Simulation summary

With SevenNet-0 (machine-learned potential), we obtain for MnAu3Mg in P21/m a unit cell volume of 175.4 Å³ and a number of formula units Z of 2. With r2SCAN, we obtain for GdYZn2As2O2 in P4mm a volume of the conventional unit cell (Z = 1) of 139.0 Å³ and a volume per atom of 17.38 Å³. Calculations on Sn2TeBr2 in R-3m with r2SCAN+rVV10 yield a unit cell volume (hexagonal axes, 15 atoms) of 495.9 Å³. With r2SCAN+rVV10, we obtain for BiZr4Te3 in Pmmn a volume of the unit cell (16 atoms) of 411.5 Å³ and a volume per atom of 25.72 Å³. With PET-OMat-S (machine-learned potential), we obtain for Al2PAs in P3m1 a volume of the conventional unit cell of 88.64 Å³, a number of formula units Z of 1 and a volume per atom of 22.16 Å³. With r2SCAN, we obtain for MgZn3C4N8 in R-3m a volume of the conventional unit cell (hexagonal axes) of 511.5 Å³ and a number of atoms in the cell of 48. With PBEsol, we obtain for Co4Sb4TeSe3 in R3 a conventional cell volume (hexagonal axes) of 647.6 Å³ and a number of formula units Z of 3. Calculations on Ba2AuO2F in R-3m with HSE06 yield a unit cell volume (hexagonal axes, Z = 3) of 409.2 Å³. With MACE-MPA-0 (machine-learned potential), we obtain for Sc5IrIn4 in P4/mmm a volume of the unit cell of 215.0 Å³ and a number of atoms in the cell of 10. With PBEsol, we obtain for MnFe4Pt3Ni4 in Pmmm a conventional cell volume (12 atoms) of 146.1 Å³. With HSE06, we obtain for AgScSe2 in R-3m a volume of the unit cell (hexagonal axes, 12 atoms) of 265.8 Å³. Calculations on B1 gallium nitride with PBEsol yield a unit-cell volume of 75.31 Å³, a number of atoms in the cell of 8 and a volume per atom of 9.413 Å³.